We ran DFT (LDA) on cubic Mn$_7$Pd (No. 225) (remark: doubtful) and found that its volume of the conventional unit cell is 340.4 Å³, its number of formula units Z is 4 and its volume per atom is 10.64 Å³.
When tetragonal GaCo$_3$Mn$_3$Si (No. 99) is calculated with SevenNet-l3i5 (machine-learned potential) (remark: doubtful: it relaxed to a cell whose proportions differ from the given one's by over 8%), the conventional cell volume (Z = 1) is 90.84 Å³.
We ran r²SCAN+rVV10 on Na3BO3 (P21/c) and found that its unit-cell volume is 312.2 Å³, its number of formula units Z is 4 and its volume per atom is 11.15 Å³.
When cubic InPd$_3$ (No. 221) is calculated with hybrid DFT (HSE06), the unit-cell volume is 64.34 Å³ and the number of atoms in the cell is 4.
We ran PET-MAD-S 1.6+D3(BJ) (machine-learned potential) on tetragonal Bi$_2$O$_2$Se (bismuth oxyselenide) (No. 139) and found that its cell volume is 182.5 Å³ and its number of atoms in the cell is 10.
We ran DFT (r2SCAN) on hexagonal GaAuTi (No. 194) and found that its cell volume is 197.3 Å³ and its number of formula units Z is 4.
We ran MACE-MPA-0 (machine-learned potential) on Ba3CaO4 (Cmmm) and found that its volume of the unit cell is 318.5 Å³ and its number of atoms in the cell is 16.
When tetragonal Bi$_2$Pt$_2$ScY (No. 115) is calculated with DFT-PBEsol, the conventional cell volume (6 atoms) is 140.6 Å³.
We ran DFT (r2SCAN) on cubic IrSrRbH$_6$ (No. 216) and found that its unit cell volume (Z = 4) is 497.2 Å³.
We ran PET-OMAD-S (machine-learned potential) on tetragonal ZnIr$_3$V$_2$ (No. 123) and found that its volume of the conventional unit cell is 80.86 Å³, its number of atoms in the cell is 6 and its volume per atom is 13.48 Å³.
We ran DFT-PBEsol on tetragonal AgGaBa$_2$O$_4$ (No. 123) and found that its volume of the unit cell is 129.1 Å³ and its number of formula units Z is 1.
When beta-lithium aluminide is calculated with PBE+D4, the unit cell volume is 248.9 Å³ and the number of atoms in the cell is 16.
We ran r²SCAN+U on monoclinic Mo$_2$O$_{13}$P$_3$ (No. 15) and found that its unit cell volume is 1130 Å³ and its number of atoms in the cell is 72.
We ran DFT-PBEsol on monoclinic NaCN (sodium cyanide) (No. 9) and found that its unit cell volume is 194.0 Å³, its number of formula units Z is 4 and its volume per atom is 16.17 Å³.
When tetragonal InSc$_2$YP (No. 123) is calculated with DFT-PBEsol, the unit cell volume is 122.0 Å³ and the number of atoms in the cell is 5.
When Fe2VBr6 (P2/m) is calculated with r²SCAN+rVV10, the unit cell volume (18 atoms) is 441.4 Å³ and the volume per atom is 24.52 Å³.